compound & symmetry & method & result & experiment \\
\hline
LiBF$_{4}$ & F222 & r²SCAN & calculated minimum direct band gap 9.15 eV & - \\
LiBaBi & P$\bar{6}$2m & HSE & calculated minimum direct band gap 1.02 eV & - \\
Cs2LiP & P63/mmc & HSE & calculated minimum direct band gap 0.89 eV & - \\
FeP$_{2}$O$_{7}$ & P2$_{1}$ & r2SCAN+U & calculated minimum direct band gap 0.40 eV & - \\
rorisite (CaClF) & - & HSE & calculated minimum direct band gap 7.26 eV & - \\
NbOCl$_{3}$ & Cc & r2SCAN+rVV10 & calculated minimum direct band gap 2.60 eV & - \\
SrMnN$_{2}$ & R$\bar{3}$m & HSE & calculated minimum direct band gap 2.21 eV & - \\
valentinite (Sb$_{2}$O$_{3}$) & - & HSE & calculated minimum direct band gap 2.91 eV & optical gap = 3.3 eV (orthorhombic) \\
Ag$_{2}$ReCl$_{6}$ & R$\bar{3}$ & r2SCAN+rVV10 & calculated minimum direct band gap 1.61 eV & - \\
LaBiTe$_{3}$ & C2/m & HSE & calculated minimum direct band gap 1.13 eV & - \\
TlVCl$_{3}$ & P6$_{3}$/mmc & HSE & calculated minimum direct band gap 3.41 eV; crystal density 4.56 g/cm3 & - \\
NbMoO$_{5}$(OH) & P1 & r2SCANh & calculated minimum direct band gap 3.37 eV; crystal density 4.31 g/cm3 & - \\
Al(SCN)Cl$_{2}$ & Pm & r2SCAN+rVV10 & calculated minimum direct band gap 2.96 eV & - \\
HgVO3 & C2/m & r2SCAN+rVV10 & calculated minimum direct band gap 2.52 eV & - \\
Ge$_{3}$Se$_{2}$Br$_{2}$ & P2$_{1}$ & r²SCAN & calculated minimum direct band gap 1.85 eV & - \\
Cs$_{3}$Li$_{2}$SnAs$_{3}$ & P$\bar{6}$2m & HSE & calculated minimum direct band gap 1.61 eV; calculated electronic band gap E$_{g}$ with SOC included 1.44 eV & - \\
monoclinic WBr2Cl4 & C2/m & HSEsol & calculated minimum direct band gap 2.20 eV; crystal density 3.91 g/cm3; formation energy with respect to competing phases 2 meV/atom & - \\
LiNbBr6 & R-3 & r2SCAN+D4 & calculated minimum direct band gap 1.62 eV & - \\
Ba$_{2}$(OH)$_{4}$·3H$_{2}$O & Pm & HSE & calculated minimum direct band gap 6.37 eV & - \\
rhombohedral Al$_{4}$C$_{3}$ & R$\bar{3}$m & HSE & calculated minimum direct band gap 2.90 eV & - \\
ScRhS$_{3}$ & C2/m & HSE & calculated minimum direct band gap 2.14 eV & - \\
Li$_{3}$Mg$_{3}$As$_{2}$P & P3m1 & HSE & calculated minimum direct band gap 2.69 eV & - \\
stibioclaudetite (SbAsO$_{3}$) & - & HSE & calculated minimum direct band gap 4.59 eV & - \\
Sc2S3-type Lu$_{2}$Se$_{3}$ & - & HSE & calculated minimum direct band gap 2.09 eV & - \\